Calculated properties

r2SCAN run on CuBe2BS4 in Pmn21 finished: total magnetic moment = 0.00 μB per formula unit
r2SCAN run on Mn2NiAuSn2 in P-4m2 finished: total magnetic moment = 8.05 μB per formula unit
r2SCAN run on FeIr3 in P6_3/mmc, No. 194 (remark: not the ground state) finished: total magnetic moment = 3.33 μB per formula unit
PBE run on FeNiO2 in Imma, No. 74 (remark: another spin order may be lower) finished: total magnetic moment = 6.00 μB per formula unit
r2SCAN run on HfTa2VO8 in C222 (remark: another spin order may be lower) finished: total magnetic moment = 2.74 μB per formula unit
r2SCAN run on BaSi(BO3)2 in R-3, No. 148 finished: total magnetic moment = 0.00 μB per formula unit
r²SCAN+rVV10 run on Sr2MgBi2 in Cmc2_1, No. 36 finished: total magnetic moment = 0.00 μB per formula unit
r2SCAN run on Sr3Co2Ga3 in C2/m, No. 12 finished: total magnetic moment = 0.00 μB per formula unit